RhCu2Au (space group P4/mmm) / DFT (r2SCAN) / energy above hull (E_hull): 74 meV per atom / cohesive energy per atom: 4.12 eV/atom / D(E_F): 0.77 per eV per atom / band-structure Sommerfeld coefficient γ_band: 7.20 mJ/(mol K²) / mass per unit volume: 12.97 g/cc / formation enthalpy with spin-orbit coupling: 0.031 eV/atom
Pt3PdCa2As4 (space group P-4m2, tetragonal) / DFT (r2SCAN) / energy above hull (E_hull): 98 meV per atom / cohesive energy per atom: 4.48 eV/atom / D(E_F): 0.50 per eV per atom / band-structure Sommerfeld coefficient γ_band: 11.7 mJ/(mol K²) / mass per unit volume: 9.26 g/cc / formation enthalpy with spin-orbit coupling: -0.790 eV/atom
Ir2CrTi3 (space group Cmmm, orthorhombic) / DFT (r2SCAN) / energy above hull (E_hull): 0.0 meV per atom / cohesive energy per atom: 6.03 eV/atom / D(E_F): 0.25 per eV per atom / band-structure Sommerfeld coefficient γ_band: 3.54 mJ/(mol K²) / mass per unit volume: 11.19 g/cc / formation enthalpy with spin-orbit coupling: -0.729 eV/atom
YNi6Pd6 (space group Immm) / DFT (r2SCAN) / energy above hull (E_hull): 44 meV per atom / cohesive energy per atom: 4.59 eV/atom / D(E_F): 1.12 per eV per atom / band-structure Sommerfeld coefficient γ_band: 34.2 mJ/(mol K²) / mass per unit volume: 9.99 g/cc